First-principles data

Ca2PdCu3P4 (P-4m2)
functional: DFT (r2SCAN)
unit-cell volume: 161.0 Å³
number of atoms in the cell: 10

PdGeSb (No. 61)
functional: DFT (r2SCAN)
unit-cell volume: 488.2 Å³
number of formula units Z: 8
volume per atom: 20.34 Å³

Ba₃Sc₂O₅Cl₂ (No. 139)
functional: r²SCAN0
unit-cell volume: 432.7 Å³
number of formula units Z: 2
volume per atom: 18.03 Å³

TiO2 (P6222)
functional: PET-OMAD-S (machine-learned potential)
unit-cell volume: 176.4 Å³
number of formula units Z: 3

MgSnN2 (P3m1)
functional: DFT (r2SCAN)
unit-cell volume (4 atoms): 56.15 Å³

TaNb₅Ir₂ (No. 139)
functional: DFT (PBEsol)
unit-cell volume: 267.0 Å³
number of formula units Z: 2

V₅CN₄ (No. 87)
functional: DFT (PBE)
unit-cell volume (20 atoms): 175.6 Å³

CaCuSn (No. 129)
functional: r²SCAN+D3(BJ)-ATM
unit-cell volume (Z = 2): 136.9 Å³
volume per atom: 22.81 Å³

BeScAlO₄ (No. 62)
functional: DFT (r2SCAN)
unit-cell volume: 273.3 Å³
number of atoms in the cell: 28

Y2PdGe (Amm2)
functional: DFT (PBEsol)
unit-cell volume: 176.9 Å³
number of formula units Z: 2

YAc₂O₄(N₃) (No. 65)
functional: r²SCANh
unit-cell volume (20 atoms): 334.0 Å³

W2MnB2 (P4/mbm)
functional: DFT (PBE)
unit-cell volume: 106.7 Å³
number of atoms in the cell: 10